{"compound": "CuB2O4", "space_group": "I-42d", "method": "r2SCAN+rVV10", "m_spin(Cu) [μB]": 0.70}
{"compound": "CuSO4", "space_group": "Pnma", "method": "r2SCAN+U", "m_spin(Cu) [μB]": 0.76, "measured": "ordered moment = 0.83 μB (for Cu, 4.2 K)"}
{"compound": "Ba2CuTeO6", "space_group": "C2/m", "method": "r2SCAN0", "m_spin(Cu) [μB]": 0.79}